According to DFT-r2SCAN, CuNiSbS4 (Imma) has a mean Bader basin volume (Cu) of 14.1 Å³, a mean Bader basin volume (Ni) of 10.4 Å³, a mean Bader basin volume (Sb) of 15.4 Å³ and a mean Bader basin volume (S) of 22.4 Å³. According to DFT-r2SCAN, La5Co2Cu (I4/mcm) has a mean Bader basin volume (La) of 26.7 Å³, a mean Bader basin volume (Co) of 23.1 Å³ and a mean Bader basin volume (Cu) of 29.4 Å³. At the r²SCAN+U+rVV10 level, Mo2OF8 (C2/m) shows a mean Bader basin volume (Mo) of 9.4 Å³, a mean Bader basin volume (O) of 15.9 Å³ and a mean Bader basin volume (F) of 15.2 Å³. At the r²SCAN+rVV10 level, C10H10F6N2PPd (P-1) shows a mean Bader basin volume (N) of 16.2 Å³, a mean Bader basin volume (H) of 5.6 Å³, a mean Bader basin volume (Pd) of 18.1 Å³, a mean Bader basin volume (C) of 9.5 Å³, a mean Bader basin volume (P) of 2.1 Å³ and a mean Bader basin volume (F) of 14.6 Å³. According to DFT-r2SCAN, NbCoGa (P-62m) has a mean Bader basin volume (Nb) of 14.2 Å³, a mean Bader basin volume (Co) of 14.0 Å³ and a mean Bader basin volume (Ga) of 14.2 Å³. At the DFT-r2SCAN level, Pd4GeP (Pnma) shows a mean Bader basin volume (Pd) of 15.4 Å³, a mean Bader basin volume (Ge) of 13.3 Å³ and a mean Bader basin volume (P) of 13.0 Å³. At the DFT-r2SCAN level, LaPdAuSn2 (P2_1/m) shows a mean Bader basin volume (La) of 23.9 Å³, a mean Bader basin volume (Pd) of 23.1 Å³, a mean Bader basin volume (Au) of 25.0 Å³ and a mean Bader basin volume (Sn) of 22.6 Å³. At the r²SCAN+rVV10 level, TlBa3Br7 (Cmcm) shows a mean Bader basin volume (Tl) of 33.2 Å³, a mean Bader basin volume (Ba) of 28.5 Å³ and a mean Bader basin volume (Br) of 41.0 Å³. At the DFT-r2SCAN level, NbRu3P2 (Pmc2_1) shows a mean Bader basin volume (Nb) of 12.7 Å³, a mean Bader basin volume (Ru) of 14.5 Å³ and a mean Bader basin volume (P) of 12.9 Å³. At the DFT-r2SCAN level, HfRh2Pt8 (C2/m) shows a mean Bader basin volume (Hf) of 10.9 Å³, a mean Bader basin volume (Rh) of 13.9 Å³ and a mean Bader basin volume (Pt) of 16.3 Å³. At the DFT-r2SCAN level, Mg8NiIr2 (C2/m) shows a mean Bader basin volume (Mg) of 6.7 Å³, a mean Bader basin volume (Ni) of 41.5 Å³ and a mean Bader basin volume (Ir) of 48.4 Å³. At the r²SCAN+rVV10 level, Sr2LaPaBi4 (P2/m) shows a mean Bader basin volume (Sr) of 21.5 Å³, a mean Bader basin volume (La) of 24.9 Å³, a mean Bader basin volume (Pa) of 25.2 Å³ and a mean Bader basin volume (Bi) of 49.1 Å³. According to DFT-r2SCAN, CsAg3S2 (C2/m) has a mean Bader basin volume (Cs) of 36.7 Å³, a mean Bader basin volume (Ag) of 19.3 Å³ and a mean Bader basin volume (S) of 26.0 Å³. According to DFT-r2SCAN, Cu5ZnGa2 (I4/mmm) has a mean Bader basin volume (Cu) of 12.3 Å³, a mean Bader basin volume (Zn) of 11.9 Å³ and a mean Bader basin volume (Ga) of 13.4 Å³. According to DFT-r2SCAN, Ba7Sn(BO3)6 (R-3) has a mean Bader basin volume (Ba) of 24.1 Å³, a mean Bader basin volume (Sn) of 10.1 Å³, a mean Bader basin volume (B) of 1.7 Å³ and a mean Bader basin volume (O) of 16.0 Å³. According to DFT-r2SCAN, NbNi4Cu (F-43m) has a mean Bader basin volume (Nb) of 13.2 Å³, a mean Bader basin volume (Ni) of 11.4 Å³ and a mean Bader basin volume (Cu) of 12.2 Å³.